We ran r2SCAN shifted to the HSE06 gap + SOC on Bi2 Cl1 F5 (Immm) and found that its refractive index at 589 nm (along a) is 2.10, its refractive index at 589 nm (along b) is 1.92 and its refractive index at 589 nm (along c) is 2.20.

We ran r2SCAN+rVV10 shifted to the HSE06 gap on Ce1 Fr1 Se2 (R-3m) and found that its refractive index at 589 nm (across c) is 2.18 and its refractive index at 589 nm (along c) is 2.11.

When C8H9BrOS (P-1) is calculated with r2SCAN+rVV10 shifted to the HSE06 gap, the refractive index at 589 nm (at 16° from a) is 1.74, the refractive index at 589 nm (at 35° from c) is 1.77 and the refractive index at 589 nm (at 37° from b) is 1.83.

When Ge2As2Se5 (P-3m1) is calculated with r2SCAN+rVV10 shifted to the HSE06 gap, the refractive index at 589 nm (across c) is 4.73 and the refractive index at 589 nm (along c) is 6.51.